First-principles data

Crystal & Symmetry & System & Theory & Result & measured \\
\hline
LiInI & I4/mmm & - & r2SCAN+rVV10, from the optical spectrum & plasma frequency of the Drude term 4.50 eV & - \\
tetragonal AlB2N2P & I-4m2, tetragonal & ε_biax = -2.4% in the (001) plane & GGA-PBEsol & length of lattice vector a 2.898 Å; lattice parameter c 12.87 Å; calculated density 3.305 g/cm^3; average nearest-neighbor distance 1.742 Å; shortest Al–neighbor distance in the first coordination shell 1.855 Å; longest Al–neighbour distance in the first coordination sphere 1.855 Å & - \\
cubic Be2C & Fm-3m, cubic & ε_biax = +0.8% in the (001) plane & GGA-PBEsol & polycrystalline shear modulus in the Voigt-Reuss-Hill approximation 229.8 GPa; Hill Young's modulus EH 495.8 GPa; energy difference ΔE with respect to the unstrained lattice 1.150 meV per atom; average in-plane stress (tensile positive) 4.649 GPa; Hill-averaged Poisson ratio 0.079 & unstrained Be2C (Fm-3m): Poisson's ratio = 0.1; unstrained Be2C (cubic, Fm-3m): Young's modulus = 314 GPa \\
orthorhombic YMnGe & Pnma, orthorhombic & - & GGA-PBE & calculated density 6.18 g/cm^3; energy above the lowest-energy combination of other phases 73 meV per atom; cohesive energy 4.47 eV per atom; DOS(EF) 0.92 per eV per atom & - \\